trigonal AcRb<sub>3</sub>Sb<sub>2</sub>O<sub>6</sub> (P-3m1) / r2SCAN shifted to the HSE06 gap / onset of direct absorption at 1 per μm: 4.40 eV / calculated onset above band gap: 0.36 eV / onset of direct absorption at 10 per μm: 4.40 eV / direct absorption at 589 nm: 0.00 per μm / efficiency of an ideal solar cell 0.5 μm thick by direct absorption: 0.0 %
monoclinic GaLaSe<sub>3</sub> (C2/m) / r2SCAN+rVV10 shifted to the HSE06 gap / calculated onset above band gap: 0.51 eV / onset of direct absorption at 10 per μm: 3.01 eV / direct absorption at 589 nm: 0.21 per μm / efficiency of an ideal solar cell 0.5 μm thick by direct absorption: 13.3 %
tetragonal Bi<sub>2</sub>Eu<sub>3</sub>S<sub>4</sub>F<sub>4</sub> (I4/mmm) / r2SCAN+rVV10 / log moment slope with log volume: 0.04 / hydrostatic bulk modulus: 66.9 GPa
tetragonal Ca<sub>3</sub>BN<sub>3</sub> (P4/mmm), B vacancy defect / HSE / transition level above valence band (-2/-3): 1.20 eV / transition level below conduction band (-2/-3): 0.13 eV
β-bismuth iron oxide / r2SCAN+U / electrons per atom (filled shells, Bi 6s): 1.8 / band centre from the valence band top (filled shells, Bi 6s): -8.49 eV / electrons per atom (filled shells, Bi 6p): 1.3 / band centre from the valence band top (filled shells, Bi 6p): -4.00 eV / electrons per atom (filled shells, Fe 3d): 5.7 / band centre from the valence band top (filled shells, Fe 3d): -5.85 eV
Hf3Ni7 (P-1) / r²SCAN (remark: metallic, and in good metals electrons carry most of the heat) / bulk over shear modulus: 3.38 / longitudinal sound speed: 4.73 km/s / transverse sound speed: 2.18 km/s / mean sound speed: 2.45 km/s / Debye temperature: 308 K / minimum lattice thermal conductivity: 0.90 W/(m K)
Ho5Au2Sb (I4/mcm) / r²SCAN / electrons outside the atoms per formula unit: 0.12
interface of La<sub>x</sub>Y<sub>1−x</sub>ScO<sub>3</sub> (x = 0.5) with Ba<sub>0.5</sub>Sr<sub>0.5</sub>Zr<sub>0.25</sub>Ti<sub>0.75</sub>O<sub>3</sub>, strained to Ba<sub>0.5</sub>Sr<sub>0.5</sub>Zr<sub>0.25</sub>Ti<sub>0.75</sub>O<sub>3</sub> (001) / a dielectric-dependent hybrid + SOC (remark: this method failed a lab check: barrier for electrons) / electron barrier from the first layer into the second: -2.641 eV